Simulation summary

r²SCAN gives tetragonal CuY3N2S2 (P-4m2, No. 115) a hole mass (harmonic mean over directions) of 1.031 m_e.
PBEsol gives tetragonal K2CdGeO4 (I-4, No. 82) (remark: doubtful) a hole mass (harmonic mean over directions) of 4.988 m_e.